First-principles data

SevenNet-l3i5 (machine-learned potential) predicts that Cd4S3Se [C2/m] has a unit cell volume of 345.7 Å³, a number of atoms in the cell of 16 and a volume per atom of 21.60 Å³.